First-principles data

PET-OMat-S (machine-learned potential) predicts that Ba2SrIn2As4 in C2/m, No. 12 (remark: without LO-TO splitting) has a highest Γ-point phonon frequency of 193 1/cm.
HSE06+BSE gives bcc Ar in Im-3m (at 6 GPa) an E_b^exc of the direct-exciton ground state of 1.433 eV, a lowest bright exciton energy of 9.609 eV and an index of refraction at 589 nm (excitons included) of 1.584. In the lab, Ar (fcc, Fm-3m) at ambient pressure shows an exciton binding energy of 2.36 eV (Wannier series Rydberg, fitted for n >= 2). In the lab, Ar (solid, Fm-3m) at ambient pressure shows a refractive index of 1.29 (20 K).
HSE06 hybrid DFT predicts that Li2FeGaO4 in P2/m, No. 10 has a calculated smallest direct band-gap energy E_g,dir of 3.08 eV.
r2SCAN+rVV10 predicts that KAc5S8 in I-4 has a principal component of the electric field gradient at the potassium site of 0.94 ×10²¹ V/m², an asymmetry parameter of the electric field gradient at K of 0.00, a size of the K NMR quadrupolar coupling C_Q of 1.37 MHz and a highest pure quadrupole resonance frequency of potassium of 0.687 MHz.
rVV10 gives 2Ha-TaSe2 (+3.38% shear strain between [1-100] and [0001]) a softest optical mode frequency at q = 0 (negative if unstable) of 14.64 1/cm.
r2SCAN meta-GGA gives Ti4InGaC2 in P-6m2, No. 187 a worst-axis ρ_0λ of 73.6 ×10⁻¹⁶ Ω m².
SevenNet-0 (machine-learned potential) predicts that WCo2Al3 in P4/mmm, No. 123 (remark: doubtful: it relaxed to a cell whose proportions differ from the given one's by over 8%) has a bulk modulus of 208 GPa.
HISS predicts that S_i^0 in Sc4PSe2S in P2/m, No. 10 (32-atom cell) has a DOS near E_F (about ±0.4 eV) of 0.311 states/eV per atom.
r2SCAN meta-GGA predicts that PtSiSb in P2_1/c, No. 14 (at 300 K) has a phonon thermal conductivity along the a axis of 19 W m⁻¹ K⁻¹, a lattice thermal conductivity κ_l in the b direction of 25 W m⁻¹ K⁻¹ and a lattice thermal conductivity along the c axis of 22 W m⁻¹ K⁻¹.
r2SCAN meta-GGA predicts that FrLi5(BO3)2 in C2/c has an energy above the convex hull of 0.0 meV/atom, a crystallographic density D_x of 3.76 g cm⁻³ and a formation energy E_f calculated with spin–orbit coupling (SOC) of -2.358 eV atom⁻¹.
r2SCAN meta-GGA predicts that a neutral Mg vacancy in Mg5MnRh6 in Cmmm (site 2a at 0 0 0, Mg-rich) (remark: ends as Rh on Mg's site beside a vacancy of Rh) has an E_f of 2.64 eV.
r2SCAN meta-GGA predicts that YPtPdIn in P6_3mc, No. 186 has a DOS near E_F (about ±0.2 eV) of 0.550 states/eV per atom.
r2SCAN meta-GGA gives GaAl2CrS6 in C2/c, No. 15 (at 300 K) a phonon frequency at which cumulative κ_lat reaches 50% of the total of 53 1/cm and a phonon frequency at which cumulative κ_lat reaches 90% of the total of 124 1/cm.
r2SCAN meta-GGA gives BaSrCa2 in Cmcm a bulk modulus of 13 GPa.
r2SCAN with HSE06 band edges predicts that Se_i in defect chalcopyrite HgAl2Se4 (in the growth that favours it most) has a defect formation energy at the valence band maximum (q = +4) of 0.15 eV, a defect formation energy at the valence band maximum (q = +3) of -0.21 eV, a defect formation energy at the valence band maximum (q = +2) of -0.25 eV, a defect formation energy at the valence band maximum (q = +1) of 0.78 eV, a defect formation energy at the valence band maximum (q = 0) of 1.91 eV and a defect formation energy at the valence band maximum (q = -2) of 6.99 eV.
r2SCAN+rVV10 predicts that non-crystalline SiMgOxNy (Si:Mg = 68:32, O:N = 60:40) (remark: a learned potential made the glass) has a mass density ρ_m of 2.80 g cm⁻³.